Computed values

Calculations on the (113) surface of Mn2FeAl3 in P4/mmm with r²SCAN yield an Ead (intact NH₃, r2SCAN) of -1.09 eV.